DFT results

When Mo6HfTl8O24 (C2/m) is calculated with HSE06, the theoretical lowest direct bandgap is 4.41 eV, the theoretical band gap in the presence of spin-orbit coupling is 4.27 eV and the theoretical minimum vertical band gap in the presence of SOC is 4.27 eV.

When Al2AuCuSe4 (I-42m) is calculated with r²SCAN, the theoretical lowest direct bandgap is 0.72 eV and the theoretical band gap in the presence of spin-orbit coupling is 0.69 eV.

When K2NaI3 (Immm) is calculated with HSE06, the theoretical lowest direct bandgap is 4.80 eV, the theoretical band gap in the presence of spin-orbit coupling is 4.46 eV and the theoretical minimum vertical band gap in the presence of SOC is 4.46 eV.

When FrKAt2 (R-3m) is calculated with HSE06, the theoretical lowest direct bandgap is 3.76 eV, the theoretical band gap in the presence of spin-orbit coupling is 2.84 eV and the theoretical minimum vertical band gap in the presence of SOC is 2.84 eV.

We ran r²SCAN on AcSrON (P4/mmm) and found that its theoretical lowest direct bandgap is 0.49 eV and its theoretical band gap in the presence of spin-orbit coupling is 0.00 eV.

We ran HSE06 on SnNpHgBr6 (P312) and found that its theoretical lowest direct bandgap is 1.10 eV.

When Cs3TeO3F3 (R3) is calculated with HSE06, the theoretical lowest direct bandgap is 4.78 eV, the theoretical band gap in the presence of spin-orbit coupling is 4.79 eV and the theoretical minimum vertical band gap in the presence of SOC is 4.79 eV.

We ran GW (G0W0@r2SCAN) on artroeite (PbAlO2H2F3) and found that its theoretical lowest direct bandgap is 7.77 eV, its VBM quasiparticle weight Z is 0.81, its spectral weight of the quasiparticle peak at the CBM is 0.86, its theoretical band gap in the presence of spin-orbit coupling is 7.10 eV and its theoretical minimum vertical band gap in the presence of SOC is 7.31 eV.

We ran r2SCAN+rVV10 on C8H24N6NiO4 (P-1) and found that its theoretical lowest direct bandgap is 1.97 eV.

We ran HSE06 on FeRb2F4 (I4/mmm) and found that its theoretical lowest direct bandgap is 3.62 eV.

We ran HSE06 on Li2USnTe4 (P2/m) and found that its theoretical lowest direct bandgap is 0.82 eV.

When Pu2TlO6 (P-31m) is calculated with r²SCAN, the theoretical lowest direct bandgap is 0.44 eV and the theoretical band gap in the presence of spin-orbit coupling is 0.19 eV.